DFT results

At the PET-OMat-S (machine-learned potential) level, tetragonal In2N4ScY (P4mm) shows a bulk modulus of 164 GPa.

At the GGA-PBE level, aragonite-type BO3Sm shows a bulk modulus of 114 GPa.

According to r2SCAN meta-GGA, B2 MgRh has a bulk modulus of 129 GPa.

According to GGA-PBEsol, KBr (Pm-3m) has a bulk modulus of 18 GPa. Experimentally, it has a bulk modulus of 17 GPa (CsCl structure, high-pressure phase, equation-of-state fit extrapolated to zero pressure, high-pressure X-ray diffraction).